Computed values

Ni₆As in R3̄ was studied in PBE, where its volume of the unit cell (hexagonal axes, 21 atoms) equals 235.8 Å³. Sc₂AlGaSiO₈ in Cm was studied in MACE-MPA-0 (machine-learned potential), where its conventional cell volume equals 278.7 Å³, its number of formula units Z equals 2 and its volume per atom equals 10.72 Å³. Tm₂CO in C2/c was studied in r²SCAN, where its volume of the conventional unit cell equals 457.6 Å³, its number of atoms in the cell equals 32 and its volume per atom equals 14.30 Å³. Within r²SCAN, NiO in P4₂/mmc is found to have a unit cell volume of 38.59 Å³ and a number of atoms in the cell of 4. WSTe in R3m was studied in PET-OMat-S+D3(BJ) (machine-learned potential), where its unit-cell volume (hexagonal axes) equals 185.8 Å³, its number of atoms in the cell equals 9 and its volume per atom equals 20.65 Å³. Within r²SCAN, SrLaCuN₂ in P4/nmm is found to have a cell volume V of 357.8 Å³ and a number of formula units Z of 4. V₄TaC₅ in I4/m was studied in r²SCAN, where its volume of the unit cell equals 188.7 Å³ and its number of formula units Z equals 2. SnWO4 in C2/c was studied in r²SCAN, where its unit cell volume (24 atoms) equals 356.9 Å³. Within MACE-MPA-0 (machine-learned potential), BaMgPdAl in R3m is found to have a unit-cell volume (hexagonal axes) of 337.6 Å³ and a number of atoms in the cell of 12. TaNb₂C₃ in Immm was studied in r²SCAN, where its unit cell volume equals 134.5 Å³ and its number of atoms in the cell equals 12. Ga₃Si₂HSe₃ in P3̄m1 was studied in r²SCAN+D4, where its volume of the conventional unit cell equals 401.4 Å³, its number of formula units Z equals 2 and its volume per atom equals 22.30 Å³. Si₂CS₂ in I4̄m2 was studied in HSEsol, where its cell volume V (10 atoms) equals 167.5 Å³ and its volume per atom equals 16.75 Å³. Within r²SCAN, Cs₂BiReO₆ in R3m is found to have a cell volume V (hexagonal axes) of 662.1 Å³, a number of atoms in the cell of 30 and a volume per atom of 22.07 Å³. Cd₂SeTe in P3m1 was studied in Stillinger-Weber (force field), where its volume of the conventional unit cell equals 122.9 Å³ and its number of atoms in the cell equals 4. Within PBEsol, Pd₆ZnBBi in P6̄ is found to have a unit cell volume (9 atoms) of 131.9 Å³. SrZrAs₂O₈ in C2/m was studied in LDA, where its unit cell volume equals 343.2 Å³ and its number of atoms in the cell equals 24. ZrTaAu₈ in P4/m was studied in r²SCAN, where its volume of the unit cell (Z = 1) equals 176.6 Å³ and its volume per atom equals 17.66 Å³. Mg₃ZnS₄ in I4̄2m was studied in PET-MAD-S 1.6+D3(BJ) (machine-learned potential), where its unit cell volume (16 atoms) equals 344.6 Å³. FeRuAl₄ in Cmmm was studied in PET-OMAD-S (machine-learned potential), where its unit cell volume equals 157.2 Å³ and its number of formula units Z equals 2. Within r²SCAN, InNb₄S₈ in F4̄3m is found to have a unit cell volume of 1057 Å³ and a number of atoms in the cell of 52. Within PBEsol, VNbO4 in Cmmm is found to have a unit cell volume (Z = 2) of 129.2 Å³. BaAl₄ in I4/mmm was studied in r²SCAN+rVV10, where its unit cell volume equals 234.3 Å³, its number of formula units Z equals 2 and its volume per atom equals 23.43 Å³. YNi₃B₂ in P6/mmm was studied in PBEsol, where its volume of the unit cell equals 65.17 Å³ and its number of atoms in the cell equals 6. Within r²SCAN, chalcopyrite CdSiAs₂ in I4̄2d is found to have a unit cell volume of 383.5 Å³ and a number of atoms in the cell of 16. CdSiN₂ in I4̄2d was studied in HSE06, where its conventional cell volume (Z = 4) equals 187.4 Å³. Within PBEsol, MgSe₂ in Pnnm is found to have a volume of the unit cell (6 atoms) of 136.9 Å³. Within HSE06, CrGe2 in Fmmm is found to have a volume of the unit cell (Z = 4) of 160.6 Å³ and a volume per atom of 13.38 Å³. Within MACE-MPA-0 (machine-learned potential), Cd₂HfO₄ in Cmmm is found to have a unit-cell volume of 199.0 Å³ and a number of formula units Z of 2. Within r²SCAN, BaSrPb in F4̄3m is found to have a cell volume V of 569.4 Å³ and a number of atoms in the cell of 12. Within PET-OMat-S (machine-learned potential), Ge₂Si₇C in R3m is found to have a unit cell volume (hexagonal axes, Z = 3) of 567.1 Å³. Within LDA, NbW in Cmme is found to have a unit-cell volume (8 atoms) of 128.7 Å³. Within PET-OMAD-S (machine-learned potential), LaCN₂Cl in P2₁/m is found to have a cell volume V (10 atoms) of 159.8 Å³.